Simulation summary

## CuAg<sub>3</sub>Br<sub>4</sub>Cl<sub>4</sub> in C2/m, No. 12
LDA results
magnetic moment: 0.00 μB/formula unit

## MnF<sub>6</sub> in R-3, No. 148
r2SCAN+D3(BJ) results
remark: another spin order may be lower
M<sub>tot</sub> per f.u.: 1.00 μB

## Sr<sub>2</sub>La<sub>4</sub>Mg<sub>2</sub>RuO<sub>12</sub> in P4/nmm, No. 129
r²SCAN results
total magnetic moment: 2.00 μB/formula unit

## KNbSe<sub>2</sub> in P6<sub>3</sub>/mmc, No. 194
r2SCAN+rVV10 results
magnetic moment: 0.00 μB per formula unit

## Ti<sub>2</sub>Si<sub>2</sub>O<sub>7</sub> in C2/m, No. 12
r2SCAN+U results
total magnetic moment: 0.00 μB/formula unit

## 1T-Li<sub>2</sub>MnO<sub>2</sub>
LDA results
remark: other calculations of this phase find no net moment
magnetic moment: 5.0 μB/formula unit

## Cu2Cr3VS8 in R-3m
PBEsol results
remark: another spin order may be lower
magnetic moment: 9.00 μB per formula unit

## RbKPdTe2 in Imm2
r2SCAN+rVV10 results
total magnetic moment: 0.00 μB per formula unit

## MgMn<sub>4</sub>Ge<sub>3</sub> in Amm2, No. 38
r²SCAN results
total spin moment: 0.00 μB per formula unit

## HfPt<sub>3</sub>Cu<sub>2</sub>Be<sub>12</sub> in Imm2, No. 44
PBEsol results
M<sub>tot</sub> per f.u.: 0.00 μB

## Fe<sub>6</sub>BGe<sub>2</sub> in P-62m, No. 189
HSE06 results
total spin moment: 14.60 μB/formula unit

## TmAl<sub>3</sub> in Pm-3m, No. 221
HSE06 results
remark: other calculations of this phase find no net moment
M<sub>tot</sub> per f.u.: 1.02 μB

## CoPtCu in Imm2, No. 44
LDA results
remark: another spin order may be lower
total magnetic moment: 2.11 μB per formula unit

## Hf<sub>2</sub>TiO<sub>6</sub> in C2/c, No. 15
r²SCAN results
magnetic moment per formula unit: 0.00 μB

## LaGdO<sub>3</sub> (lanthanum gadolinium oxide) in Pnma, No. 62
r²SCAN results
M<sub>tot</sub> per f.u.: 0.00 μB

## Nb5Fe3 in I4/mcm
r²SCAN results
total magnetic moment per formula unit: 1.30 μB

## CdMn<sub>5</sub>Cl<sub>12</sub> in C2/m, No. 12
r2SCAN+U+rVV10 results
net magnetic moment: 5.00 μB per formula unit

## Sr<sub>2</sub>PdO<sub>3</sub> in Imm2, No. 44
r2SCAN+rVV10 results
magnetic moment: 0.00 μB/formula unit

## MnTi<sub>2</sub>SnO<sub>6</sub> in R3, No. 146
PBEsol results
remark: another spin order may be lower
total spin moment: 5.0 μB/formula unit

## MgNb<sub>4</sub>C<sub>2</sub> in P6<sub>3</sub>/mmc, No. 194
r²SCAN results
total magnetic moment: 0.00 μB per formula unit

## MnIrO<sub>4</sub> in Pmc2<sub>1</sub>, No. 26
MS-B86bl results
remark: doubtful; another spin order may be lower
total spin moment: 2.07 μB per formula unit

## Ag<sub>5</sub>MnCl<sub>8</sub> in I-4, No. 82
r2SCAN+U+rVV10 results
magnetic moment: 4.89 μB/formula unit

## LaAlS<sub>3</sub> in Pnma, No. 62
r²SCAN results
M<sub>tot</sub> per f.u.: 0.00 μB

## PAt3O4 in P4/nmm
r2SCAN+rVV10 results
magnetic moment: 0.00 μB/formula unit

## Li<sub>4</sub>EuTe<sub>3</sub> in R-3m, No. 166
PBE results
total spin moment: 7.00 μB per formula unit

## MgUCl<sub>6</sub> in C2/m, No. 12
r2SCAN+rVV10 results
net moment per formula unit: 2.0 μB

## YPd<sub>4</sub>Au<sub>3</sub> in Pmma, No. 51
revTPSS results
magnetic moment per formula unit: 0.00 μB

## Cs<sub>3</sub>RhF<sub>6</sub> in Fm-3m, No. 225
r²SCAN results
magnetic moment: 0.00 μB/formula unit

## CsCrSnSe<sub>4</sub> in Pm, No. 6
r2SCAN+rVV10 results
magnetic moment: 0.00 μB per formula unit

## IrCo<sub>2</sub>Ni in P2<sub>1</sub>/m, No. 11
PBEsol results
remark: another spin order may be lower
net magnetic moment: 3.84 μB per formula unit

## Sc<sub>2</sub>Ru<sub>3</sub>RhAl<sub>4</sub> in P4/mmm, No. 123
r²SCAN results
magnetic moment: 0.00 μB/formula unit

## Cr<sub>11</sub>Si<sub>5</sub> in Pm-3m, No. 221
LDA results
remark: another spin order may be lower
net moment: 5.40 μB/formula unit